formula; space group; functional; remark; total magnetic moment per formula unit [μB]
magnesium scandium manganese sulfide Mg2Sc2MnS6; C2/m, no. 12; DFT (PBEsol); other calculations of this phase find no net moment; 5.00